DFT-r2SCAN predicts that orthorhombic ZnSiN2 (space group Pna21) has a strongest Raman line of 648 cm-1, a strongest Raman line percent of area of 19, a strongest Raman line efficiency of 8.1 ×10⁻⁹ per cm per sr, a total Raman efficiency of 44 ×10⁻⁹ per cm per sr and a mean electronic permittivity of 4.80.
DFT-r2SCAN predicts that rhombohedral KZn(BH4)3 (space group R3, No. 146) has a strongest Raman line of 2493 cm-1, a strongest Raman line percent of area of 25, a strongest Raman line efficiency of 150 ×10⁻⁹ per cm per sr, a total Raman efficiency of 620 ×10⁻⁹ per cm per sr and a mean electronic permittivity of 2.25.